compound & symmetry & theory & remark & result \\
\hline
trigonal titanium zirconium tungsten carbide Ti$_{2}$Zr$_{3}$WC$_{3}$ & P3m1 & HSE06 hybrid DFT & - & volume of the unit cell (Z = 1) 135.0 Å³; volume per atom 15.00 Å³ \\
chalcopyrite-type CuPN$_{2}$ & - & r2SCAN meta-GGA & - & volume of the unit cell (16 atoms) 153.1 Å³ \\
monoclinic S1 Se2 Sn4 Te1 & C2/m & optB88-vdW & - & volume of the unit cell (16 atoms) 470.9 Å³; volume per atom 29.43 Å³ \\
tetragonal Be1 Ge1 Na2 Te4 & I$\bar{4}$ & r²SCAN+rVV10 & - & volume of the unit cell (Z = 2) 486.2 Å³; volume per atom 30.39 Å³ \\
AlIn2P2As & Cm & MACE-MPA-0 (machine-learned potential) & - & volume of the unit cell 607.9 Å³; number of formula units Z 4; volume per atom 25.33 Å³ \\
tetragonal magnesium tantalum oxide MgTaO & P4/nmm & r2SCAN meta-GGA & - & volume of the unit cell (Z = 26) 975.8 Å³ \\
Gd2SnO5 & Pnma & r²SCAN+rVV10 & - & volume of the unit cell 465.3 Å³; number of formula units Z 4 \\
hexagonal lanthanum indium gallium nitride La$_{4}$InGaN$_{2}$ & P$\bar{6}$m2 & HSE06 hybrid DFT & - & volume of the unit cell 201.6 Å³; number of formula units Z 1; volume per atom 25.20 Å³ \\
monoclinic As1 Pd1 Pt2 Te1 & P2$_{1}$/m & PET-OMat-S (machine-learned potential) & - & volume of the unit cell 197.0 Å³; number of formula units Z 2 \\
hexagonal H1 I1 O1 Sr1 & P6$_{3}$mc & DFT (PBEsol) & - & volume of the unit cell (8 atoms) 176.0 Å³ \\
orthorhombic strontium lead titanium oxide SrPb$_{3}$Ti$_{4}$O$_{12}$ & Amm2 & r2SCAN meta-GGA & - & volume of the unit cell (Z = 2) 503.0 Å³; volume per atom 12.57 Å³ \\
cubic cesium sodium chromium fluoride Cs$_{2}$NaCrF$_{6}$ & Fm$\bar{3}$m & r²SCAN+rVV10 & - & volume of the unit cell (40 atoms) 637.8 Å³ \\
orthorhombic BiMnO$_{3}$ & - & PET-OMat-S (machine-learned potential) & doubtful: it relaxed to a cell whose proportions differ from the given one's by over 8% & volume of the unit cell (Z = 4) 253.2 Å³ \\
monoclinic Br2 Ca1 O2 Pb2 & C2/m & r²SCAN+rVV10 & - & volume of the unit cell (14 atoms) 332.8 Å³ \\
monoclinic Bi2 S3 Sb2 Se3 & Cm & PBE+D3(BJ) & - & volume of the unit cell 516.7 Å³; number of formula units Z 2; volume per atom 25.83 Å³ \\
wurtzite GaP & - & DFT (PBEsol) & - & volume of the unit cell (Z = 2) 80.25 Å³; volume per atom 20.06 Å³ \\
monoclinic Ba5 Br5 Ge1 & C2/m & r2SCAN meta-GGA & - & volume of the unit cell 900.5 Å³; number of atoms in the cell 22 \\
rock-salt GeSe & Fm$\bar{3}$m & r²SCAN+rVV10 & - & volume of the unit cell 174.9 Å³; number of atoms in the cell 8 \\
trigonal cadmium mercury zinc selenide CdHgZnSe$_{3}$ & P3m1 & DFT (PBE) & - & volume of the unit cell 336.3 Å³; number of formula units Z 2 \\
orthorhombic Hf-Zn-Al compound Hf$_{2}$Zn$_{3}$Al$_{3}$ & Pmmm & r2SCAN meta-GGA & - & volume of the unit cell 129.6 Å³; number of formula units Z 1 \\
tetragonal indium lead antimonide InPb$_{2}$Sb & I$\bar{4}$2d & r²SCAN+rVV10 & - & volume of the unit cell (16 atoms) 614.2 Å³; volume per atom 38.39 Å³ \\
Pt4GeS5 & R-3m & PET-OMat-S (machine-learned potential) & - & volume of the unit cell (hexagonal axes) 496.6 Å³; number of atoms in the cell 30 \\
monoclinic cobalt manganese oxide Co$_{2}$MnO$_{6}$ & C2/m & r2SCAN meta-GGA & - & volume of the unit cell (Z = 2) 166.0 Å³ \\
HfRu2Ga & P4/mmm & DFT-LDA & - & volume of the unit cell 58.11 Å³; number of formula units Z 1 \\
monoclinic iridium bromide IrBr$_{3}$ & C2/m & r²SCAN+D3(BJ) & - & volume of the unit cell 422.0 Å³; number of atoms in the cell 16; volume per atom 26.37 Å³ \\
Pd2TeS3 & P21 & MACE-MPA-0 (machine-learned potential) & - & volume of the unit cell 227.3 Å³; number of atoms in the cell 12 \\
CsCl-type LiTl & - & r2SCAN meta-GGA & - & volume of the unit cell (Z = 1) 41.03 Å³ \\
Ga2AlN3 & Imm2 & r2SCAN meta-GGA & - & volume of the unit cell (12 atoms) 132.6 Å³; volume per atom 11.05 Å³ \\
monoclinic Co3 Ge2 Si2 Zr1 & Pm & r²SCAN+rVV10 & - & volume of the unit cell 108.2 Å³; number of atoms in the cell 8 \\
cubic As1 Rh1 Te1 & P2$_{1}$3 & SCAN0 & - & volume of the unit cell (12 atoms) 228.7 Å³ \\
tetragonal strontium magnesium rhodium oxide Sr$_{2}$MgRhO$_{6}$ & I4/m & r2SCAN meta-GGA & - & volume of the unit cell (20 atoms) 242.6 Å³; volume per atom 12.13 Å³ \\
tetragonal Th-Cu compound Th$_{2}$Cu & I4/mcm & SevenNet-0 (machine-learned potential) & - & volume of the unit cell (12 atoms) 306.9 Å³; volume per atom 25.57 Å³ \\